| Crystal | Symmetry | Case | Functional | Result |
|---|---|---|---|---|
| thortveitite-type Sc2Ge2O7 | C2/m | Be substituting for Ge, 1 in 6 | r²SCAN | total spin magnetic moment of the cell 2 μ_B; maximum site-projected spin moment 0.477 μ_B |
| chalcopyrite zinc silicon nitride | - | - | HSE06 | calculated lowest direct bandgap 4.77 eV |